r2SCAN gives LiNp5S8 in P1, No. 1 a magnetisation of 0.76 T.